First-principles data

PET-OMAD-S (machine-learned potential) run on AuPd [P-6m2, No. 187] finished: lowest zone-center optical phonon frequency (negative if imaginary) = 74.87 cm^-1, mean linear thermal expansivity at 300 K = 9.113 ppm/°C, linear thermal expansion coefficient perpendicular to the c axis at 300 K = 12.77 ppm/°C, CTE ∥ c at 300 K = 1.790 ppm/°C, average Grüneisen parameter at 300 K = 2.017, constant-pressure heat capacity (Cp) at 300 K = 49.14 J/(mol K)
r2SCAN meta-GGA run on W2IrPt [Cmmm, No. 65] finished: lowest zone-center optical phonon frequency (negative if imaginary) = 79.11 cm^-1, mean linear thermal expansivity at 300 K = 6.839 ppm/°C, average Grüneisen parameter at 300 K = 2.615, constant-pressure heat capacity (Cp) at 300 K = 99.16 J/(mol K), standard entropy at 298.15 K = 149.32 J/(mol K)